DFT results

formula  space group  system  theory  mean relative phonon linewidth at 300 K (r2SCAN) [%]  off-diagonal fraction κOD/κL at 300 K (BTE, r2SCAN) [%]
Ba3Hf4Ta4O21  P3c1  temperature: 300  Boltzmann equation in r2SCAN  4.1  60.67